Computed values

1. CrRh2Pt8 [C2/m, no. 12]: r²SCAN bulk modulus 245 GPa
2. Pd4Ge3Si [Pm, no. 6]: r²SCAN bulk modulus 142 GPa
3. Mg6AgGa2 [C2/m, no. 12]: r²SCAN bulk modulus 50 GPa
4. CdNbAu2 [P4/mmm]: GGA-PBEsol bulk modulus 148 GPa
5. ScTi4N5 [C2/m, no. 12]: r²SCAN bulk modulus 275 GPa
6. CoIr [P-6m2, no. 187]: r²SCAN bulk modulus 287 GPa
7. Nb2RuPtSn2 [I-42d, no. 122]: r²SCAN bulk modulus 173 GPa
8. YMnNiP2 [I-4m2, no. 119]: r²SCAN bulk modulus 108 GPa
9. SrRh4In2Ge4 [I-42m, no. 121]: r²SCAN bulk modulus 125 GPa
10. NaMgScTe3 [R3m, no. 160]: r²SCAN bulk modulus 35 GPa
11. InGa2Bi2 [P4/mbm, no. 127]: r²SCAN+rVV10 bulk modulus 46 GPa
12. GdHf2N3 [P-3m1, no. 164]: r²SCAN bulk modulus 232 GPa
13. Pb4SnTe5 [C2/m, no. 12]: PET-MAD-S 1.6 (machine-learned potential) bulk modulus 39 GPa
14. BaCa2Pd9 [R-3m, no. 166]: r²SCAN bulk modulus 109 GPa
15. SrMg2PtZn [I4mm, no. 107]: r²SCAN bulk modulus 51 GPa
16. MoCr3Al2C2 [P3m1]: r²SCAN bulk modulus 205 GPa
17. Be4Si2O7(OH)2 [Cmc21]: optB86b-vdW bulk modulus 72 GPa [experimental value: bulk modulus 70 GPa (bertrandite, single crystal, isothermal, static compression)]
18. Ti3Ge [I-4, no. 82]: r²SCAN bulk modulus 127 GPa
19. Tm2Zn17 [R-3m]: r²SCAN bulk modulus 98 GPa
20. Hf36CuSn18P17 [P-3m1, no. 164]: r²SCAN bulk modulus 120 GPa
21. Y4MgRh5 [P4/mmm]: r²SCAN bulk modulus 118 GPa
22. Cs2CuAuCl6 [I4/mmm, no. 139]: r²SCAN bulk modulus 17 GPa
23. CsKRb2Te2 [P-3m1, no. 164]: r²SCAN bulk modulus 14 GPa
24. Mg2Zn3Se5 [I-4m2, no. 119]: PET-OMAD-S (machine-learned potential) bulk modulus 55 GPa